r2SCAN meta-GGA gives YPO4 [P21/c] a unit-cell volume (Z = 4) of 272.4 Å³.

r2SCAN meta-GGA gives Bi2AsSeCl [I-4m2] a unit-cell volume (10 atoms) of 279.4 Å³.

r2SCAN meta-GGA gives CoPt<sub>6</sub>In [P4/mmm, No. 123] a unit-cell volume (8 atoms) of 122.9 Å³.

rVV10 predicts that C<sub>6</sub>H<sub>6</sub>Se<sub>4</sub> [P2<sub>1</sub>, No. 4] has a unit-cell volume (32 atoms) of 443.8 Å³.

r2SCAN+rVV10 predicts that Mn<sub>3</sub>In<sub>2</sub>Cl<sub>8</sub> [P6<sub>3</sub>mc, No. 186] has a unit-cell volume (Z = 2) of 701.0 Å³ and a volume per atom of 26.96 Å³.

r2SCAN+D3(BJ) predicts that HfSnVS6 [P312] has a unit-cell volume of 189.4 Å³ and a number of formula units Z of 1.

PET-OMat-S (machine-learned potential) predicts that Mg<sub>5</sub>ZnO<sub>6</sub> [Cmmm, No. 65] has a unit-cell volume of 233.7 Å³ and a number of formula units Z of 2.

GGA-PBE gives HfMnIr<sub>2</sub>B<sub>2</sub> [P-62m, No. 189] a unit-cell volume (Z = 3) of 215.5 Å³ and a volume per atom of 11.97 Å³.

r2SCAN meta-GGA gives CaCuMgVSe<sub>4</sub> [P4/nmm, No. 129] a unit-cell volume of 337.0 Å³, a number of formula units Z of 2 and a volume per atom of 21.06 Å³.

DFT-LDA gives CrB-type nickel monoboride a unit-cell volume (Z = 4) of 61.19 Å³.

WC gives BiTe [Fm-3m] a unit-cell volume (Z = 4) of 261.4 Å³.

r2SCAN meta-GGA gives TiInF<sub>6</sub> [R-3m, No. 166] a unit-cell volume (hexagonal axes, Z = 3) of 295.9 Å³ and a volume per atom of 12.33 Å³.

GGA-PBEsol gives MgMoPt<sub>6</sub> [P4/mmm, No. 123] a unit-cell volume of 119.9 Å³ and a number of formula units Z of 1.

BEEF-vdW predicts that La<sub>8</sub>Sb<sub>2</sub>Te<sub>4</sub>SeS [C2/m, No. 12] has a unit-cell volume of 1059 Å³ and a number of formula units Z of 2.

HSE06 hybrid DFT predicts that Sc2CSe [R-3m] has a unit-cell volume (hexagonal axes) of 194.8 Å³ and a number of atoms in the cell of 12.

r2SCAN meta-GGA predicts that Co2Si-type dinickel germanide has a unit-cell volume (12 atoms) of 138.8 Å³ and a volume per atom of 11.57 Å³.